First-principles data

formula; space group; theory; result
ScZr2Sn; Cmcm; DFT-r2SCAN; "electric field gradient (EFG) Vzz at scandium nuclei -2.21 ×10²¹ V/m²; EFG asymmetry parameter η at the Sc site 0.03; Sc quadrupolar coupling magnitude 11.8 MHz; highest zero-field quadrupole resonance frequency of the Sc nuclei 2.52 MHz; electric field gradient (EFG) Vzz at tin nuclei -4.47 ×10²¹ V/m²; EFG asymmetry parameter η at the Sn site 0.17"
Ba2AgGa2; C2/m; DFT-r2SCAN; "electric field gradient (EFG) Vzz at silver nuclei 14.1 ×10²¹ V/m²; EFG asymmetry parameter η at the Ag site 0.43"
Sc4InS2; Cmcm; DFT-r2SCAN; "electric field gradient (EFG) Vzz at indium nuclei 7.75 ×10²¹ V/m²; EFG asymmetry parameter η at the In site 0.07; In quadrupolar coupling magnitude 145 MHz; highest zero-field quadrupole resonance frequency of the In nuclei 24.1 MHz; electric field gradient (EFG) Vzz at sulfur nuclei -0.94 ×10²¹ V/m²; EFG asymmetry parameter η at the S site 0.75"
HfNiRhIr; Pmmm; DFT-r2SCAN; electric field gradient (EFG) Vzz at nickel nuclei 0.80 ×10²¹ V/m²
RbGeBr3; R3m; r2SCAN+rVV10; "electric field gradient (EFG) Vzz at rubidium nuclei 0.39 ×10²¹ V/m²; EFG asymmetry parameter η at the Rb site 0.00; Rb quadrupolar coupling magnitude 1.25 MHz; highest zero-field quadrupole resonance frequency of the Rb nuclei 0.623 MHz; electric field gradient (EFG) Vzz at germanium nuclei -2.46 ×10²¹ V/m²; EFG asymmetry parameter η at the Ge site 0.00"
Fe2NiPd; I4/mmm; DFT-r2SCAN; "electric field gradient (EFG) Vzz at iron nuclei 3.18 ×10²¹ V/m²; EFG asymmetry parameter η at the Fe site 0.00; electric field gradient (EFG) Vzz at nickel nuclei 0.97 ×10²¹ V/m²; EFG asymmetry parameter η at the Ni site 0.00; Ni quadrupolar coupling magnitude 3.79 MHz; highest zero-field quadrupole resonance frequency of the Ni nuclei 1.89 MHz"
InAlSe3; P61; r2SCAN+rVV10; "electric field gradient (EFG) Vzz at indium nuclei -4.99 ×10²¹ V/m²; EFG asymmetry parameter η at the In site 0.83; In quadrupolar coupling magnitude 93.1 MHz; highest zero-field quadrupole resonance frequency of the In nuclei 14.6 MHz; electric field gradient (EFG) Vzz at aluminum nuclei -0.96 ×10²¹ V/m²; EFG asymmetry parameter η at the Al site 0.96"
Zr2Co2Ir2ZnIn; P-4m2; DFT-r2SCAN; "electric field gradient (EFG) Vzz at cobalt nuclei -0.53 ×10²¹ V/m²; EFG asymmetry parameter η at the Co site 0.25; Co quadrupolar coupling magnitude 5.36 MHz; highest zero-field quadrupole resonance frequency of the Co nuclei 1.14 MHz; electric field gradient (EFG) Vzz at zinc nuclei 0.41 ×10²¹ V/m²; EFG asymmetry parameter η at the Zn site 0.00"
Hf3RuCu2; P4/mmm; DFT-r2SCAN; "electric field gradient (EFG) Vzz at ruthenium nuclei -0.74 ×10²¹ V/m²; EFG asymmetry parameter η at the Ru site 0.00; Ru quadrupolar coupling magnitude 8.26 MHz; highest zero-field quadrupole resonance frequency of the Ru nuclei 2.48 MHz; electric field gradient (EFG) Vzz at copper nuclei 1.20 ×10²¹ V/m²; EFG asymmetry parameter η at the Cu site 0.00"
Y4Pd2In5; P2/m; DFT-r2SCAN; "electric field gradient (EFG) Vzz at palladium nuclei 13.7 ×10²¹ V/m²; EFG asymmetry parameter η at the Pd site 0.10; Pd quadrupolar coupling magnitude 219 MHz; highest zero-field quadrupole resonance frequency of the Pd nuclei 65.7 MHz"
Sc2Fe5SiB2; Pbam; DFT-r2SCAN; "electric field gradient (EFG) Vzz at boron nuclei -0.13 ×10²¹ V/m²; EFG asymmetry parameter η at the B site 0.94; B quadrupolar coupling magnitude 0.126 MHz; highest zero-field quadrupole resonance frequency of the B nuclei 0.072 MHz"
Zr2IrCu; Pmc21; DFT-r2SCAN; "electric field gradient (EFG) Vzz at copper nuclei 4.36 ×10²¹ V/m²; EFG asymmetry parameter η at the Cu site 0.06; Cu quadrupolar coupling magnitude 23.2 MHz; highest zero-field quadrupole resonance frequency of the Cu nuclei 11.6 MHz"
Na2BeSe2; Ibam; DFT-r2SCAN; "electric field gradient (EFG) Vzz at sodium nuclei -0.54 ×10²¹ V/m²; EFG asymmetry parameter η at the Na site 0.56; Na quadrupolar coupling magnitude 1.35 MHz; highest zero-field quadrupole resonance frequency of the Na nuclei 0.708 MHz; electric field gradient (EFG) Vzz at beryllium nuclei -0.015 ×10²¹ V/m²; EFG asymmetry parameter η at the Be site 0.74"
Rb2PrCl5; Pnma; r2SCAN+rVV10; "electric field gradient (EFG) Vzz at rubidium nuclei -2.06 ×10²¹ V/m²; EFG asymmetry parameter η at the Rb site 0.88; Rb quadrupolar coupling magnitude 6.66 MHz; highest zero-field quadrupole resonance frequency of the Rb nuclei 3.74 MHz"
Ba4LaPd3O12; C2/m; DFT-r2SCAN; "electric field gradient (EFG) Vzz at lanthanum nuclei -5.73 ×10²¹ V/m²; EFG asymmetry parameter η at the La site 0.18; La quadrupolar coupling magnitude 28.5 MHz; highest zero-field quadrupole resonance frequency of the La nuclei 6.09 MHz"
Ca3Ni7C2; R-3m; DFT-r2SCAN; "electric field gradient (EFG) Vzz at carbon nuclei 0.37 ×10²¹ V/m²; EFG asymmetry parameter η at the C site 0.00"